Ca$_{2}$Zr$_{3}$O$_{8}$ (C2/m, monoclinic), interstitial Na by r²SCAN, against HSE06's band edges → defect's donor level, below the conduction-band bottom 0.61 eV, defect's deepest level, from the nearer band edge 0.61 eV